Simulation summary

compound & symmetry & theory & result \\
\hline
Ga7N2P3As2 & Imm2 & GFN1-xTB (tight binding) & cell volume (Z = 2) 554.6 Å³ \\
Pa2UO7 & R-3m & r²SCAN & unit cell volume (hexagonal axes, Z = 3) 408.0 Å³; volume per atom 13.60 Å³ \\
CaSc2O4 & Cmcm & PET-OMAD-S (machine-learned potential) & unit cell volume 326.8 Å³; number of formula units Z 4 \\
CsPuSnSe3 & P21/m & r2SCAN+rVV10 & volume of the unit cell (Z = 2) 424.6 Å³ \\